Simulation summary

1. Fr3As2Cl9 (space group Pnma): r²SCAN computed energy gap 2.88 eV
2. 2D heterostructure ZrS3/TeO2: r²SCAN+rVV10 with HSE06 band edges conduction band offset Ec(ZrS3) − Ec(TeO2) -1.68 eV
3. FeMnRb2Cl6 (space group Immm): r²SCAN+U+rVV10 absolute value of eQV_zz/h at the manganese nucleus 5.39 MHz, highest zero-field quadrupole resonance frequency of the Mn nuclei 1.62 MHz, electric field gradient Vzz at Fe 20.2 ×10²¹ V/m², iron electric field gradient (EFG) asymmetry parameter 0.07
4. GaCsSe3 (space group P2_1/c), P-for-Se substitution, site 4e at 0.05 0.68 0.86: r²SCAN+rVV10 with HSE06 band edges no. of unpaired electrons for defect charge +1 0.00, no. of unpaired electrons for defect charge 0 1, no. of unpaired electrons for defect charge -1 0.00
5. AuRb3S2 (space group R-3c): HSE computed energy gap 3.32 eV
6. InCaRbBr6 (space group P-31c): r²SCAN+rVV10 valence-band hole effective mass within the ab plane 14 m0, mh* along c 5.5 m0
7. ZrTi2Co2 (space group Cmc21): r²SCAN avg. Bader charge (Zr) 1.42 e, avg. Bader charge (Ti) 1.14 e, avg. Bader charge (Co) -1.85 e
8. AlCoTi (space group Cmcm), (110) surface, 10.9 Å film: HSE12 workfunction 3.46 eV
9. K2NiMo2O8 (space group Cmce): HSE computed energy gap 4.77 eV
10. Pt6GdCe (space group P4/mmm), Gd-155 Moessbauer spectrometry: r²SCAN δ(Gd) relative to the SmPd3 source 0.13 mm/s, Mössbauer quadrupole coupling of gadolinium 0.17 mm/s, electric field gradient Vzz at Gd 0.39 ×10²¹ V/m², gadolinium electric field gradient (EFG) asymmetry parameter 0.00
11. Ag2MgSiSe4 (space group I-42m): r²SCAN+rVV10 and r²SCAN max. thickness-shear k² 4.4 %, largest effective transverse piezoelectric coefficient of a clamped film 0.31 C m⁻², maximum energy harvesting figure of merit 1.2 GPa
12. In5P2AsBi2 (space group R3m), on the lattice of In5P2AsSb2: r²SCAN computed energy gap 0.00 eV
13. MnEuSbF (space group Pmmn), at 4.5 GPa: r²SCAN (remark: doubtful: the gap is so narrow that the bands may be crossed or inverted) computed min. direct gap 0.117 eV
14. AgPd4Ca5 (space group P4/mmm): r²SCAN heat of formation -0.59 eV per atom
15. RhMgSr (space group P-62m): r²SCAN 4d-projected electron count per Rh site in the occupied bands 9.1, occupied Rh 4d band center relative to the Fermi level -1.56 eV
16. Li5SbS4Cl2 (space group Amm2): r²SCAN shifted to the HSE06 gap energy at which direct absorption first reaches 1 per micrometre 3.49 eV, computed absorption onset relative to the band gap 0.19 eV, energy at which direct absorption first reaches 10 per micrometre 3.70 eV, α_dir(589 nm) 0.00 per μm, ideal solar cell efficiency η (thickness L = 0.5 μm, direct absorption) 1.3 %
17. CrLi4SbO6 (space group C2): r²SCAN+U electric field gradient Vzz at Cr 0.56 ×10²¹ V/m², chromium electric field gradient (EFG) asymmetry parameter 0.11, absolute value of eQV_zz/h at the chromium nucleus 2.03 MHz, highest zero-field quadrupole resonance frequency of the Cr nuclei 1.01 MHz, electric field gradient Vzz at Sb 2.52 ×10²¹ V/m², antimony electric field gradient (EFG) asymmetry parameter 0.88
18. CoMg2Se3 (space group Cmc2_1): r²SCAN+U largest atom-resolved magnetic moment 2.55 μ_B, magnetisation μ0M 0.00 T, lowest energy among non-FM spin configurations, referenced to FM -19 meV per magnetic atom
19. Re3TiS6Te2 (space group P3m1): HSE06+D3(BJ) (remark: doubtful) heat of formation -0.53 eV per atom
20. Au2RhTa (space group Pmma): r²SCAN plasma energy 3.45 eV, Fermi velocity vF (rms) 5.19 ×10⁵ m/s, resistivity–mean free path product (ρλ) 23.3 ×10⁻¹⁶ Ω m², minimum plasma frequency 1.43 eV, Drude plasma energy (maximum over directions) 4.28 eV, ρ0λ along the best axis 14.8 ×10⁻¹⁶ Ω m²
21. SrCuVTe3 (space group P21/m): r²SCAN+rVV10 5p-projected electron count per Te site in the occupied bands 4.9, occupied Te 5p band center relative to the Fermi level -2.77 eV
22. Rb2PoCl4 (space group I4/mmm): r²SCAN+rVV10 (remark: One compound that might be among its lowest competing phases, Rb5Po6Cl16 (structure by analogy, space group P4/mbm, with 54 atoms in its primitive cell), went uncalculated, so the energy above the hull may be too low) formation energy relative to the convex hull 49 meV per atom
23. InAu5La (space group P4/nmm): r²SCAN unscreened Drude plasma frequency ħω_p 4.65 eV, lowest principal unscreened plasma frequency 4.59 eV, lowest volume plasmon energy Ep 10.78 eV, plasmonic figure of merit −ε′/ε″ at 633 nm 0.27, solar absorptance of an opaque sample 38 %, T_lum (film thickness 10 nm) 25 %
24. ordered ZnGe0.5Si0.5P2 (space group I-4), electron transport: HSE06 with spin–orbit coupling Seebeck coefficient at 900 K and a carrier concentration of 1e+18 cm⁻³ -641 μV K⁻¹, Seebeck coefficient at 900 K and a carrier concentration of 1e+19 cm⁻³ -444 μV K⁻¹, Seebeck coefficient at 900 K and a carrier concentration of 1e+20 cm⁻³ -257 μV K⁻¹, Seebeck coefficient at 900 K and a carrier concentration of 1e+21 cm⁻³ -119 μV K⁻¹